First-principles data

PBEsol predicts that rhombohedral InGa6P7 in No. 160 (biaxial ε∥ = -2%, (0001) plane) has an average volume per atom of 20 Å³/atom.